Calculated properties

hexagonal intermetallic Zr2Fe3Rh (space group P63/mmc, hexagonal) by r²SCAN → energy above the convex hull 71 meV per atom, cohesive energy Ec 5.46 eV/atom, density of states at the Fermi level 0.76 per eV per atom, bare Sommerfeld coefficient 10.68 mJ/(mol K²), density ρ 8.23 g/cm^3
orthorhombic potassium iron selenide (K3Fe2Se4) (space group Pnma, orthorhombic) by r2SCAN+rVV10 → vibrational contribution to the entropy at 50 K 53.1 J/(mol K), vibrational contribution to the entropy at 100 K 142.2 J/(mol K), vibrational contribution to the entropy at 200 K 270.9 J/(mol K), vibrational contribution to the entropy at 298 K 354.6 J/(mol K), vibrational contribution to the entropy at 600 K 508.5 J/(mol K), vibrational contribution to the entropy at 1000 K 621.9 J/(mol K)
Y4Rh7Ge6 (space group Im-3m) by r²SCAN → energy above the convex hull 0.0 meV per atom, cohesive energy Ec 5.58 eV/atom, density of states at the Fermi level 0.51 per eV per atom, bare Sommerfeld coefficient 20.6 mJ/(mol K²), density ρ 8.60 g/cm^3
tetragonal intermetallic Ba3Zn2In (space group P4/mmm, tetragonal) by r²SCAN → energy above the convex hull 56 meV per atom, cohesive energy Ec 2.19 eV/atom, density of states at the Fermi level 0.68 per eV per atom, bare Sommerfeld coefficient 9.66 mJ/(mol K²), density ρ 5.12 g/cm^3
rhombohedral intermetallic NiAgCu2 (space group R-3m, rhombohedral), (11-20) face, 3.9 Å slab by PBEsol+DMFT → γ 12.128 mJ/(mol K²)
Nb2CrCu (space group Fm-3m) by r²SCAN → lowest zone-center optical phonon frequency (negative if imaginary) 178.2 cm-1, linear CTE α_avg (300 K) 7.320 ×10⁻⁶ K⁻¹, Gruneisen gamma at 300 K 1.636, Cp at 300 K 96.92 J/(mol K), S(298.15 K) 130.96 J/(mol K)
orthorhombic intermetallic Sc2Au (space group Pnma, orthorhombic) by r2SCAN, harmonic → vib. entropy (298 K, r2SCAN) 108.9 J/(mol K), highest q = 0 phonon frequency from the analytic part of the r2SCAN dynamical matrix 256 cm-1, frequency of the leading phonon instability in r²SCAN (negative, 0 if no mode is unstable) 0 cm-1, min. optical phonon freq. at Γ (DFT-r2SCAN, neg. if imag.) 61 cm-1, first moment of the normalized r2SCAN phonon density of states 153 cm-1, zero-point energy (ZPE) calculated with r2SCAN 28.5 meV per atom
tetragonal Ni5GeP (space group P4/mmm, tetragonal) by r²SCAN → energy above the convex hull 0.0 meV per atom, cohesive energy Ec 4.76 eV/atom, density of states at the Fermi level 0.59 per eV per atom, bare Sommerfeld coefficient 9.73 mJ/(mol K²), density ρ 8.36 g/cm^3
tetragonal intermetallic MgFeRu4Ga2 (space group P4/mmm, tetragonal) by r²SCAN → energy above the convex hull 45 meV per atom, cohesive energy Ec 4.84 eV/atom, density of states at the Fermi level 0.78 per eV per atom, bare Sommerfeld coefficient 14.80 mJ/(mol K²), density ρ 9.56 g/cm^3
Zn11AlSn (space group C2/m) by r²SCAN → energy above the convex hull 91 meV per atom, cohesive energy Ec 1.68 eV/atom, density of states at the Fermi level 0.27 per eV per atom, bare Sommerfeld coefficient 8.5 mJ/(mol K²), density ρ 6.99 g/cm^3, formation energy with SOC 0.093 eV/atom
orthorhombic scandium indium sulfide (Sc3InS) (space group Pnma, orthorhombic) by r²SCAN → energy above the convex hull 7 meV per atom, cohesive energy Ec 4.62 eV/atom, density of states at the Fermi level 0.62 per eV per atom, bare Sommerfeld coefficient 7.30 mJ/(mol K²), density ρ 4.40 g/cm^3
tetragonal intermetallic Ag4ZnSn (space group P4/mmm, tetragonal) by r²SCAN → energy above the convex hull 59 meV per atom, cohesive energy Ec 2.66 eV/atom, density of states at the Fermi level 0.25 per eV per atom, bare Sommerfeld coefficient 3.48 mJ/(mol K²), density ρ 9.41 g/cm^3, formation energy with SOC 0.041 eV/atom
La4CS3 (space group P2/c) by r2SCAN+rVV10, harmonic → edge wavenumber ratio ν_high/ν_low for the first gap in the r2SCAN lattice vibration spectrum (1 in the absence of a gap) 1.19, zero-point energy (ZPE) calculated with r2SCAN 33.1 meV per atom, vib. entropy (298 K, r2SCAN) 261.6 J/(mol K)
triclinic KAg2C2O6 (space group P-1, triclinic) by r²SCAN → energy above the convex hull 56 meV per atom, cohesive energy Ec 4.67 eV/atom, density of states at the Fermi level 0.21 per eV per atom, bare Sommerfeld coefficient 5.4 mJ/(mol K²), density ρ 3.83 g/cm^3
La3FeGaS7 (space group P63) by r²SCAN → vibrational contribution to the entropy at 50 K 43 J/(mol K), vibrational contribution to the entropy at 100 K 131 J/(mol K), vibrational contribution to the entropy at 200 K 283 J/(mol K), vibrational contribution to the entropy at 298 K 389 J/(mol K), vibrational contribution to the entropy at 600 K 589 J/(mol K), vibrational contribution to the entropy at 1000 K 740 J/(mol K)
Sc6Ru4FeCo (space group P4/mmm), +1% uniaxial strain along [100] by PBEsol+DMFT → γ 56.70 mJ/(mol K²)
orthorhombic Y6GeSe4 (space group Cmcm, orthorhombic) by r2SCAN+rVV10 → energy above the convex hull 56 meV per atom, cohesive energy Ec 5.43 eV/atom, density of states at the Fermi level 0.53 per eV per atom, bare Sommerfeld coefficient 13.8 mJ/(mol K²), density ρ 5.65 g/cm^3
rhombohedral molybdenum disulfide (MoS2) (space group R-3m, rhombohedral) by PBEsol+DMFT → γ 3.312 mJ/(mol K²)
tetragonal lanthanum yttrium cobalt phosphide (LaY3Co8P8) (space group P4/mmm, tetragonal) by r²SCAN → energy above the convex hull 0.0 meV per atom, cohesive energy Ec 5.09 eV/atom, density of states at the Fermi level 0.36 per eV per atom, bare Sommerfeld coefficient 17.2 mJ/(mol K²), density ρ 6.54 g/cm^3
monoclinic intermetallic CuAu3Al (space group C2/m, monoclinic) by r²SCAN → energy above the convex hull 37 meV per atom, cohesive energy Ec 3.74 eV/atom, density of states at the Fermi level 0.29 per eV per atom, bare Sommerfeld coefficient 3.40 mJ/(mol K²), density ρ 14.08 g/cm^3, formation energy with SOC -0.200 eV/atom
monoclinic scandium manganese silicide (Sc2MnSi2) (space group C2/m, monoclinic) by r²SCAN → energy above the convex hull 1 meV per atom, cohesive energy Ec 4.88 eV/atom, density of states at the Fermi level 0.31 per eV per atom, bare Sommerfeld coefficient 3.70 mJ/(mol K²), density ρ 3.89 g/cm^3
VFeGaC (space group P-3m1) by r²SCAN → energy above the convex hull 129 meV per atom, cohesive energy Ec 5.18 eV/atom, density of states at the Fermi level 0.40 per eV per atom, bare Sommerfeld coefficient 3.80 mJ/(mol K²), density ρ 6.97 g/cm^3
tetragonal intermetallic Ni2AuZn (space group I4/mmm, tetragonal), (001) in-plane biaxial strain of -2.25%, no out-of-plane cell relaxation by PBEsol+DMFT → γ 11.084 mJ/(mol K²)
tetragonal barium palladium platinum germanide (Ba2PdPt4Ge3) (space group P-4m2, tetragonal) by r²SCAN → energy above the convex hull 91 meV per atom, cohesive energy Ec 4.97 eV/atom, density of states at the Fermi level 0.51 per eV per atom, bare Sommerfeld coefficient 12.0 mJ/(mol K²), density ρ 10.97 g/cm^3, formation energy with SOC -0.691 eV/atom